Simulation summary

Crystal; Symmetry; System; Functional; Remark; Result
As2HoNi4; P4_2/mnm, #136; -; r²SCAN; -; "shear modulus 69.8 GPa; Young modulus 183 GPa; ν 0.31; density 9.49 g/cm^3; inverse volume compressibility 163 GPa; universal anisotropy factor AU 0.20"
BaBiGaO4; P2_1/m, #11; -; r²SCAN; -; "√⟨u²⟩ per Cartesian component for Ba at 298 K 0.115 Å; √⟨u²⟩ per Cartesian component for Bi at 298 K 0.115 Å; √⟨u²⟩ per Cartesian component for Ga at 298 K 0.106 Å; √⟨u²⟩ per Cartesian component for O at 298 K 0.145 Å"
Gd2GeO5; Pnma, #62; -; r²SCAN; -; "vibrational free energy at 50 K 63 meV atom⁻¹; vibrational free energy at 100 K 61 meV atom⁻¹; vibrational free energy at 200 K 51 meV atom⁻¹; vibrational free energy at 298 K 34 meV atom⁻¹; vibrational free energy at 600 K -57 meV atom⁻¹; vibrational free energy at 1000 K -233 meV atom⁻¹"
In3ScZr12; P4/mmm, #123; -; r²SCAN; -; ρλ figure of merit along the worst transport axis 26.5 ×10⁻¹⁶ Ω m²
Ge2SiSr2; C2/m, #12; -; r²SCAN; -; "⟨V_Bader⟩(Sr) 20.6 Å3; ⟨V_Bader⟩(Ge) 31.0 Å3; ⟨V_Bader⟩(Si) 27.5 Å3"
Br9Cs3HgMn2; R3m, #160; -; r2SCAN+U+rVV10; -; maximum spin moment within an atomic sphere 4.55 μB
Al8Fe4La; I4/mmm, #139; (001) plane strained biaxially by -2.25%; AM05; -; total magnetic moment per atom 0.42 μB per atom
AlGaO2; R-3m, #166; at T = 300 K; r²SCAN; These force constants put the top of the spectrum at 736 cm⁻¹, where frozen waves give 822, so the fit is doubtful; "ω at 50% κph accumulation 187 cm^-1; ω at 90% κph accumulation 418 cm^-1"
B2 ScIr; Pm-3m; (110) surface, 13.5 Å film; rVV10; -; calculated band gap Eg 0.00 eV
film of hexagonal Ti2AlC(0001) on antifluorite Be2C(111); -; -; r2SCAN+rVV10; -; "shortest distance across the interface 2.36 Å; interfacial dipole 1.68 eV"
CaMo5O8; P2_1/c, #14; -; HSE; -; volume 11.3 Å3/atom
Ge3Ta2Zr3; P6_3/mcm, #193; -; r²SCAN; -; "EFG Vzz (Zr) -4.95 ×10²¹ V/m²; asymmetry parameter of the electric field gradient at Zr 0.25; magnitude of e²qQ/h at the Zr site 21.1 MHz; Zr NQR frequency ν_NQR (highest line) 6.24 MHz; EFG Vzz (Ta) -16.6 ×10²¹ V/m²; asymmetry parameter of the electric field gradient at Ta 0.00"
Ca2MoO4; Pbca, #61; (0 0 1)-oriented surface, terminated by O over Ca; r2SCAN+U; -; mean of the two principal surface stresses (tension positive) 0.7 N/m
Ge7Si; P-4m2, #115; (001) plane strained biaxially by -2.4%; GGA-PBEsol; -; "E_strain 11.20 meV atom⁻¹; mean in-plane stress σ∥ (positive = tensile) -3.443 GPa"
As2CaRh2Y; P-3m1, #164; -; r²SCAN; -; "plasma energy 5.22 eV; RMS Fermi velocity 5.06 ×10⁵ m/s; ρ0 × λ 10.7 ×10⁻¹⁶ Ω m²; lowest free-carrier plasma energy 2.55 eV; maximum plasma frequency 6.13 eV; ρ0λ along the best axis 8.10 ×10⁻¹⁶ Ω m²"
C6H3Br3N2; Pca2_1, #29; -; r2SCAN+rVV10; -; "m*_DOS (electrons) 4.1 m₀; 300 K effective density of conduction-band states NC 2.1e+20 per cm³; energy of the next conduction band above the lowest one 0.00 eV; mh* 16 m₀; hole density-of-states effective mass 11 m₀; NV (300 K) 9.5e+20 per cm³"
As2NbSi2Zr; P4mm, #99; same cell size and shape as TiNbSi2As2; r²SCAN; -; ρ0 × λ (∥ c) 47.29 10⁻¹⁶ Ω m²
Te4Tl3U; P2/c, #13; -; r2SCAN+rVV10; -; U-projected spin moment magnitude from a calculation with spin-orbit coupling 1.65 μB
scrutinyite-type O2Sn; -; substitutional N on the O site, optimal growth conditions for forming the defect; r2SCAN with HSE06 band edges; -; "E_form at the VBM (q = +3) -0.85 eV; E_form at the VBM (q = 0) 2.69 eV; E_form at the VBM (q = -1) 5.63 eV"
Al4Fe2Sc; I4/mmm, #139; -; r²SCAN; -; formation energy from the elements -0.31 eV per atom
FeMnNi12Pt2; P4/mmm, #123; -; PBEsol+DMFT; -; "largest screened d-shell local moment in the paramagnetic phase 3.561 μB; largest instantaneous d-shell magnetic moment 3.718 μB"
HfNbRh6; P-6m2, #187; -; r²SCAN; -; "EFG Vzz (Hf) -2.54 ×10²¹ V/m²; asymmetry parameter of the electric field gradient at Hf 0.00; magnitude of e²qQ/h at the Hf site 207 MHz; Hf NQR frequency ν_NQR (highest line) 44.3 MHz; EFG Vzz (Nb) -1.39 ×10²¹ V/m²; asymmetry parameter of the electric field gradient at Nb 0.00"
AlGe2Ni7; I4/mmm, #139; -; r²SCAN; -; "orbital-resolved DOS at EF for Ni 3d (eV⁻¹ per Ni atom) 0.44; orbital-resolved DOS at EF for Al 3p (eV⁻¹ per Al atom) 0.20; orbital-resolved DOS at EF for Ge 4s (eV⁻¹ per Ge atom) 0.046; orbital-resolved DOS at EF for Ge 4p (eV⁻¹ per Ge atom) 0.28"
monoclinic As2Zn; -; substitutional C on the As site, 4e (0.07, 0.74, 0.89), under optimal growth conditions for forming this defect; r2SCAN with HSE06 band edges; -; "E_form at the VBM (q = 0) 2.57 eV; E_form at the VBM (q = -1) 2.64 eV"
zinc-blende GeC; F-43m; -; r²SCAN; -; "density 5.899 g/cm^3; average nearest-neighbor distance 1.978 Å; lattice constant a 4.568 Å; average nearest-neighbor distance around Ge (CN = 4) 1.978 Å"
AlNbO4; P21212; -1% biaxial strain in the (100) plane; GGA-PBEsol; -; calculated minimum direct band gap 2.555 eV
amorphous P0.9Mg0.1O2.35 on GaN; -; -; dielectric-dependent PBE0; a learned potential made the glass; calculated gate dielectric bandgap 9.075 eV
N2NbTa; Pmm2, #25; -; r²SCAN; -; "lattice constant a 2.880 Å; b-axis lattice constant 2.945 Å; cell length c 5.101 Å; density 11.58 g/cm^3; average nearest-neighbor distance 2.217 Å"
RbPu2F8; C2/m; -; r²SCAN; -; "first-neighbor distance r(Pu–F) 2.30 Å; first-neighbor distance r(Rb–F) 2.86 Å"
Td-Te2W; -; at T = 600 K; r2SCAN+rVV10; -; "median free path of the heat carriers 33 nm; thermal-conductivity-weighted median phonon group velocity 2.0 km s⁻¹; median relaxation time of heat-carrying phonons 12 ps"
NbHf2SiC4; P3m1; on the lattice of NbTi2SiC4; GGA-PBEsol; -; min. optical phonon freq. at Γ (imag. as negative) 28.14 cm^-1
zinc-blende AsGa; -; substitutional O on the As site next to substitutional B on the Ga site; r²SCAN; -; binding energy for (B(Ga)-O(As))^• from B(Ga)^× + O(As)^• (energy cost of separating the pair) 0.20 eV